| crystal | symmetry | method | remark | result |
|---|---|---|---|---|
| MnGeO3 | Pbca | rVV10 | - | unit cell volume (Z = 16) 1006 Å³; volume per atom 12.58 Å³ |
| K3NaN4Cl2 | Cm | PBEsol | - | unit-cell volume (20 atoms) 427.8 Å³ |
| CrPt5P | P4/mmm | r2SCAN | - | volume of the conventional unit cell 105.6 Å³; number of atoms in the cell 7; volume per atom 15.08 Å³ |
| LaAlGe (lanthanum aluminum germanide) | I41md | HSE12s | - | volume of the unit cell (12 atoms) 280.4 Å³ |
| wurtzite boron nitride | - | CHGNet 0.3.0 (machine-learned potential) | - | cell volume V 23.86 Å³; number of atoms in the cell 4; volume per atom 5.966 Å³ |
| Bi2Ba4O | I4mm | r²SCAN+rVV10 | - | cell volume 519.1 Å³; number of atoms in the cell 14 |
| double perovskite cesium silver indium bromide | Fm-3m | LDA | - | unit cell volume 1232 Å³; number of atoms in the cell 40; volume per atom 30.81 Å³ |
| Cu2Ba2SO3 | Fmmm | HSE12s | - | conventional cell volume (32 atoms) 559.6 Å³ |
| α-magnesium chloride | R-3m | PBEsol+D3 | - | unit-cell volume (hexagonal axes) 191.7 Å³; number of formula units Z 3; volume per atom 21.30 Å³ |
| AlN (aluminum nitride) | F-43m | PW91 | - | unit cell volume 85.81 Å³; number of atoms in the cell 8 |
| NiRuGe2 | Fm-3m | PET-OMat-S (machine-learned potential) | - | cell volume (16 atoms) 220.0 Å³; volume per atom 13.75 Å³ |
| MgTiO3 (magnesium titanate) | C2/m | rigid-ion Morse (force field) | doubtful: it relaxed to a cell whose proportions differ from the given one's by over 8% | cell volume (20 atoms) 231.0 Å³ |